DFT results

[r²SCAN+rVV10 with HSE06 band edges] I-42d CuAlTe2(001) on I-42d MgGeAs2(001), fit 2 (remark: not checked against measurements): valence offset (film less substrate) = 0.38 eV, conduction offset (film less substrate) = 0.98 eV
[r²SCAN+rVV10 with HSE06 band edges] Bi2O2Te(103) [I4/mmm] on top of NaBr(100) [Fm-3m]: valence offset (film less substrate) = 2.20 eV
[r²SCAN+rVV10] ZnSnP2(101) [I-42d] on top of CuInSe2(101) [I-42d], lattice match 2 (remark: this method missed its lab check): valence offset (film less substrate) = -0.01 eV, conduction offset (film less substrate) = 1.27 eV
[r²SCAN+rVV10 with HSE06 band edges] Pnma SnS(100) on Fm-3m MgO(100): valence offset (film less substrate) = 1.79 eV, conduction offset (film less substrate) = -3.67 eV
[r²SCAN+rVV10 with HSE06 band edges] I4/mmm BaO2(001) on Fm-3m LaP(100): valence offset (film less substrate) = -1.96 eV, conduction offset (film less substrate) = 1.82 eV
[r²SCAN+rVV10 with HSE06 band edges] AlPO4(0001) [P3_121] on top of Ca3BN3(110) [P4/mmm]: valence offset (film less substrate) = -5.30 eV, conduction offset (film less substrate) = 1.25 eV
[r²SCAN+rVV10 with HSE06 band edges] Cmcm NaAlF4(010) on Fm-3m SrO(100): valence offset (film less substrate) = -4.94 eV, conduction offset (film less substrate) = -0.425 eV
[r²SCAN+rVV10 with HSE06 band edges] Cu2ZnGeS4(103) [I-42m] on top of Zr3GeO8(103) [I-42m], lattice match 2: valence offset (film less substrate) = 2.90 eV, conduction offset (film less substrate) = -1.15 eV
[r²SCAN+rVV10 with HSE06 band edges] P4/mmm K2PtCl4(100) on F-43m GaAs(111)B: valence offset (film less substrate) = -1.78 eV, conduction offset (film less substrate) = -0.0115 eV
[r²SCAN+rVV10 with HSE06 band edges] ZnS(110) [F-43m] on top of Ga2AsP(100) [P-4m2] [zincblende (110)] (remark: not checked against measurements): valence offset (film less substrate) = -1.37 eV, conduction offset (film less substrate) = 0.27 eV
[r²SCAN+rVV10 with HSE06 band edges] RbCaF3(110) [Pm-3m] on top of CaF2(110) [Fm-3m]: valence offset (film less substrate) = 0.311 eV, conduction offset (film less substrate) = -0.465 eV
[r²SCAN+rVV10 with HSE06 band edges] HfSe3(001) [P2_1/m] on top of GaN(110) [F-43m]: valence offset (film less substrate) = 0.20 eV, conduction offset (film less substrate) = -1.98 eV
[r²SCAN+rVV10 with HSE06 band edges] P42/mnm SnO2(100) on Cmc21 Rb2Se3(110): valence offset (film less substrate) = -2.87 eV, conduction offset (film less substrate) = -1.56 eV
[r²SCAN+rVV10 with HSE06 band edges] MgSiAs2(101) [I-42d] on top of AgAlS2(101) [I-42d], lattice match 3 (remark: this method missed its lab check): valence offset (film less substrate) = 0.62 eV, conduction offset (film less substrate) = -0.81 eV
[DFT-HSE06] I-42d AgInSe2(110) on I-42d CuAlTe2(110) (remark: not checked against measurements): valence offset (film less substrate) = -0.63 eV, conduction offset (film less substrate) = -1.85 eV
[r²SCAN+rVV10 with HSE06 band edges] BeO(10-10) [P6_3mc] on top of MgSiAs2(110) [I-42d]: valence offset (film less substrate) = -3.80 eV, conduction offset (film less substrate) = 4.04 eV
[r²SCAN+rVV10 with HSE06 band edges] I4/mmm Ba2ZrO4(001) on P-3m1 MgI2(0001): valence offset (film less substrate) = 1.66 eV, conduction offset (film less substrate) = 2.13 eV
[r²SCAN+rVV10 with HSE06 band edges] Pnma CaTiO3(001) on Fm-3m CaF2(110): valence offset (film less substrate) = 2.15 eV, conduction offset (film less substrate) = -3.41 eV
[r²SCAN+rVV10 with HSE06 band edges] InSe(0001) [P6_3/mmc] on top of CeO2(111) [Fm-3m]: valence offset (film less substrate) = 1.23 eV, conduction offset (film less substrate) = -1.12 eV
[r²SCAN+rVV10 with HSE06 band edges] ZnF2(100) [P4_2/mnm] on top of TiO2(101) [I4_1/amd]: valence offset (film less substrate) = -1.58 eV, conduction offset (film less substrate) = 0.985 eV
[r²SCAN+rVV10 with HSE06 band edges] Pbcn MgTe2O5(010) on P-3m1 Pd3P2S8(0001): valence offset (film less substrate) = 1.54 eV, conduction offset (film less substrate) = 2.28 eV
[r²SCAN+rVV10 with HSE06 band edges] CaF2(111) [Fm-3m] on top of TiO2(110) [P4_2/mnm]: valence offset (film less substrate) = -2.18 eV, conduction offset (film less substrate) = 3.93 eV
[r²SCAN+rVV10 with HSE06 band edges] CsF(110) [Fm-3m] on top of CsGeI3(11-20) [R3m]: valence offset (film less substrate) = -2.07 eV, conduction offset (film less substrate) = 4.20 eV
[r²SCAN+rVV10 with HSE06 band edges] PbTe(100) [Fm-3m] on top of SnO2(110) [P4_2/mnm]: valence offset (film less substrate) = 3.13 eV, conduction offset (film less substrate) = 0.658 eV
[DFT-HSE06] I-42d ZnSnP2(100) on P-4m2 Si3Ge(110) [diamond structure (100)], fit 2 (remark: not checked against measurements): valence offset (film less substrate) = -0.78 eV, conduction offset (film less substrate) = 0.10 eV
[r²SCAN+rVV10 with HSE06 band edges] ZnSnF6(11-20) [R-3] on top of BaTiO3(100) [Amm2]: valence offset (film less substrate) = -2.74 eV, conduction offset (film less substrate) = 0.0737 eV
[r²SCAN+rVV10 with HSE06 band edges] CaF2(111) [Fm-3m] on top of TeO3(0001) [R-3c], lattice match 2: valence offset (film less substrate) = 1.13 eV, conduction offset (film less substrate) = 7.47 eV
[r²SCAN+rVV10 with HSE06 band edges] Al2O3(0001) [R-3c] on top of InP(111)A [F-43m], lattice match 2: valence offset (film less substrate) = -3.68 eV, conduction offset (film less substrate) = 3.14 eV
[r²SCAN+rVV10 with HSE06 band edges] P63/mmc MoSe2(0001) on I41/amd Mg2NF(001): valence offset (film less substrate) = -0.10 eV, conduction offset (film less substrate) = -2.37 eV
[r²SCAN+rVV10 with HSE06 band edges] NaCl(100) [Fm-3m] on top of ZnSnP2(110) [I-42d], lattice match 3: valence offset (film less substrate) = -3.20 eV, conduction offset (film less substrate) = 1.76 eV
[r²SCAN+rVV10 with HSE06 band edges] Fm-3m NaF(100) on Fm-3m PbSe(100), fit 2: valence offset (film less substrate) = -4.41 eV, conduction offset (film less substrate) = 4.11 eV
[r²SCAN+rVV10 with HSE06 band edges] F-43m SiGe(110) on I-42d MgGeP2(110) (remark: not checked against measurements): valence offset (film less substrate) = 1.25 eV